DFT results

At the r²SCAN shifted to the HSE06 gap level, RbZnPO4 [P21] shows a long-wavelength refractive index of 1.58, an ion-clamped dielectric constant of 2.50, a refractive index n (λ = 589 nm) of 1.59, a long-wavelength birefringence of 0.005, a 589 nm birefringence of 0.006 and a V$_{d}$ of 71.